DFT results

* OSeTh (space group #129), arsenic incorporated on the selenium sublattice, 1 in 8: r2SCAN lattice parameter a 4.033 Å, unit-cell edge length c 7.121 Å, mean distance between the dopant and its 13 nearest neighbours 3.260 Å, volumetric strain based on volume per atom 0.444 %
* cobalt nickel silicide CoNi2Si6 (space group #71), (110) surface, 6.2 Å film: LDA work function 5.03 eV
* tantalum titanium silicide TaTiSi (space group #156): PBE theoretical bandgap 0.00 eV
* epsilon-NTi2, +2.4% biaxial strain in the (001) plane: GFN1-xTB (tight binding) E(ε) − E(0) 12.16 meV atom⁻¹, average of the two in-plane principal stresses (tension taken as positive) 6.084 GPa